monoclinic Ag2TaBr8 (P2/m) / r²SCAN+rVV10 / cell volume V (11 atoms): 318.8 Å³